Task: estimate the fully quasi-harmonic phonons in HSE06 (with r²SCAN's k-mesh correction) result for Ca1 La1 Mg1 O6 Ta1 (P2₁).
Answer: average linear thermal expansion coefficient at 300 K (HSE06, full QHA) 9.4 ppm/K